Computed values

Ra2In2O5 (Ima2), electron self-trapping
functional: r²SCAN
remark: no self-trapped carrier was found
polaron self-trapping energy: 0.00 eV